[r2SCAN with spin–orbit coupling] orthorhombic Ba2SrAs4 [Fdd2]: spin splitting ΔE_VB = 14 meV, valence-band spin-splitting constant = 0.25 eV Å, spin splitting Δ_CB = 0.00 meV
[r²SCAN] Rh5Ir6Cu [Immm]: resistivity–mean free path product along the worst axis = 9.20 ×10⁻¹⁶ Ω m²
[r²SCAN] orthorhombic Er2Cu2O5 [Pna2_1] (remark: 4f levels left out): energy above the ground-state hull = 30 meV per atom, theoretical density = 7.86 g/cm^3, non-4f contribution to the total magnetic moment = 0.00 μB per formula unit
[r2SCAN with HSE06 band edges] rhombohedral LuBi3O6 [R-3], H interstitial (H(i)), at the defect's most favorable μ limit: E_f(q = +1, E_F = E_VBM) = -1.50 eV, E_f(q = -1, E_F = E_VBM) = 3.51 eV